Calculated properties

CrAg2O2 [P-3m1, trigonal], (0001) face by r²SCAN (remark: on the Ag side of (0001), next to Ag) -> r2SCAN E_act for CH4_ads dissociation 2.11 eV, r2SCAN transition-state energy for CH4 dissociation 2.05 eV, dissociative chemisorption energy of CH4 with fragments on neighbouring sites at the r²SCAN level 1.64 eV
SrZn [Pnma], (101) surface by r²SCAN (remark: on (101), C next to Sr, H to Sr and Zn) -> r2SCAN E_act for CH4_ads dissociation 1.22 eV, Ea(CH4(g) dissociative adsorption, r2SCAN) 1.103 eV, dissociative chemisorption energy of CH4 with fragments on neighbouring sites at the r²SCAN level -0.29 eV, r2SCAN transition-state energy for CH4 dissociation 1.10 eV